{"formula": "Mn6GePo4", "sg": "#139", "case": "transition: Néel", "xc": "HSE06 fit to orders", "Néel temperature in the mean-field approximation from a fit to HSE06 energies of magnetic configurations [K]": 997, "HSE06 Weiss constant from a fit to ordered spin states [K]": -1480, "magnon bandwidth from HSE06 energy mapping [meV]": 111, "spin-wave speed c from a spin model fitted to HSE06 energies of magnetic orderings [km/s]": 29.3}
{"formula": "Cu2La2O5", "sg": "#55", "case": "transition: Néel", "xc": "HSE06 fit to orders", "Néel temperature in the mean-field approximation from a fit to HSE06 energies of magnetic configurations [K]": 474, "HSE06 Weiss constant from a fit to ordered spin states [K]": -501, "magnon bandwidth from HSE06 energy mapping [meV]": 247}